First-principles data

Calculations on Al5BNP3As2 (Pm) with HSE06 hybrid DFT yield a theoretical E_g (direct) of 0.641 eV and a hole effective mass (harmonic mean over directions) of 0.381 m_0.
With r2SCAN meta-GGA, we obtain for HgCd4O5 (C2/m) a CIELAB lightness L* of 55, a CIELAB a* (+ red, − green) of 0.00, a color parameter b* of 0.00 and a colour coordinate C* (CIELAB) of 0.00.
With HSE06 hybrid DFT, we obtain for WMo2Te4Se2 (P3m1) an optical dielectric constant of 13.2, an optical refractive index of 3.63, a refractive index anisotropy (Δn) of 1.571, a sub-bandgap reflectance of 0.322 and an α_el of 42.4 Å³ per formula unit.
Calculations on C2H7Cl2MnNO2 (C2/c) with r²SCAN+U+rVV10 yield a formation energy relative to the convex hull of 44 meV atom⁻¹ and a crystal density of 2.02 g cm⁻³.
With r2SCAN meta-GGA, we obtain for BaAu2In (Pnma) a worst-axis ρ_0λ of 59.6 ×10⁻¹⁶ Ω m².
Calculations on B1 RbCl with r²SCAN+rVV10 shifted to the HSE06 gap yield a long-wavelength limit of the optical refractive index n_∞ of 1.54, an optical dielectric constant of 2.38, a n(589 nm) of 1.56, a V-number of 51, a photon energy hν at the 1 per micron onset of direct absorption of 6.36 eV and a theoretical energy difference ΔE (absorption onset minus band gap) of 0.01 eV. In experiments on it, the refractive index is 1.4936 (cubic, at 589 nm) and the electronic permittivity is 2.19 (rock-salt, square of optical refractive index).
Calculations on AlZn on amorphous ZrO2 with r²SCAN with HSE06 band edges (remark: a learned potential made the glass; doubtful) yield a Φ_Bp of 4.148 eV.
Calculations on Cs2Ag2BaCl6 (C2/m) with r²SCAN+rVV10 yield a cesium 5p occupation number per atom of 6.0, a DOS-weighted average of E − E_VBM over occupied Cs 5p states of -6.97 eV, a silver 4d occupation number per atom of 9.9, a DOS-weighted average of E − E_VBM over occupied Ag 4d states of -1.92 eV, a barium 5p occupation number per atom of 6.0 and a DOS-weighted average of E − E_VBM over occupied Ba 5p states of -11.29 eV.
Calculations on MgPd2 (Fd-3m) with r²SCAN+SOC yield an E_f of -0.40 eV atom⁻¹.
Calculations on the (11-1) surface of K3SnTe3 (C2/m) with r2SCAN meta-GGA yield a specific surface energy of 0.20 J m⁻².
With SevenNet-l3i5 (machine-learned potential), we obtain for Co2SiGe2 (P-3m1) (at the lattice parameters of Co2GaGe2) a wavenumber of the lowest-lying optical phonon at the Brillouin zone centre (negative if imaginary) of 52.13 cm⁻¹.
With r2SCAN meta-GGA, we obtain for BaLaCuO2(BO3) (P4bm) a maximum spin moment within an atomic sphere of 0.51 μ_B, an average spin splitting in the highest 1 eV of occupied states of 0.011 eV, an average spin splitting within 1 eV above the conduction band minimum of 0.007 eV and an energy of the most stable non-altermagnetic spin configuration with respect to the most stable altermagnetic one of 0.0 meV per magnetic atom.
With r2SCAN meta-GGA, we obtain for DyNi12B6 (R-3m) an average QTAIM atomic volume of Dy of 15.7 Å^3, an average QTAIM atomic volume of Ni of 10.4 Å^3 and an average QTAIM atomic volume of B of 7.8 Å^3.
With r²SCAN+rVV10, we obtain for NiCrTe4 (C2/m) a G of 13.2 GPa, a Young's modulus E of 35.7 GPa, a Poisson ratio of 0.35, a crystal density of 6.93 g cm⁻³, a bulk modulus (K) of 35.0 GPa and an elastic anisotropy index Aᵁ of 3.5.
Calculations on EuAg5 (F-43m) with HSE06 hybrid DFT yield a theoretical energy gap of 0.00 eV.
With r²SCAN+rVV10, we obtain for amorphous germanium-antimony-tellurium (8 at.% Ge, 39 at.% Sb and 53 at.% Te) (remark: a learned potential made the glass) a volumetric mass density of 5.83 g cm⁻³.